* cubic YMgAl₄ (space group F-43m, No. 216): DFT-PBEsol volume of the unit cell (Z = 4) 463.3 Å³
* SrAuCuGe2 (space group I-4m2): MACE-MPA-0 (machine-learned potential) volume of the unit cell 207.3 Å³, number of formula units Z 2
* triclinic Co₂As₂O₅ (space group P-1, No. 2): r²SCAN+U volume of the unit cell (36 atoms) 484.9 Å³, volume per atom 13.47 Å³
* BaSrHf2O6 (space group R3): SevenNet-l3i5 (machine-learned potential) volume of the unit cell (hexagonal axes) 472.6 Å³, number of atoms in the cell 30, volume per atom 15.75 Å³
* hexagonal NaIF₂ (space group P6₃/mmc, No. 194): PET-MAD-S 1.6+D3(BJ) (machine-learned potential) volume of the unit cell 159.4 Å³, number of atoms in the cell 8
* trigonal NiCuAl₃ (space group P3m1, No. 156): DFT-PBE volume of the unit cell 71.94 Å³, number of atoms in the cell 5
* rhombohedral CdRuP₂ (space group R3m, No. 160): PET-MAD-S 1.6 (machine-learned potential) volume of the unit cell (hexagonal axes) 247.7 Å³, number of atoms in the cell 12, volume per atom 20.64 Å³
* cubic thorium dioxide (space group Fm-3m, No. 225): DFT-PBEsol volume of the unit cell 172.0 Å³, number of atoms in the cell 12
* orthorhombic lithium peroxide (space group Pnma, No. 62): DFT-PBEsol volume of the unit cell (16 atoms) 128.9 Å³
* tetragonal Ba₂Mn₂Al₅In (space group I4/mmm, No. 139): hybrid DFT (HSE06) volume of the unit cell 436.6 Å³, number of atoms in the cell 20
* rhombohedral GeBiTe₃ (space group R-3, No. 148): HSE06+D3(BJ) volume of the unit cell (hexagonal axes) 937.3 Å³, number of formula units Z 6
* ScSb3F12 (space group Cm): r²SCAN+D3 volume of the unit cell (Z = 2) 454.7 Å³
* alpha-Ce₃Al: r²SCAN+D3 volume of the unit cell 204.5 Å³, number of formula units Z 2
* tetragonal Zr₂CN (space group P4/mmm, No. 123): DFT-PBE volume of the unit cell (Z = 1) 50.39 Å³, volume per atom 12.60 Å³
* ZrAsP (space group P4/nmm): DFT (LDA) volume of the unit cell (Z = 2) 101.8 Å³
* hexagonal Ti₆PdSb₂ (space group P-62m, No. 189): PET-OMAD-S (machine-learned potential) volume of the unit cell (Z = 1) 157.9 Å³, volume per atom 17.55 Å³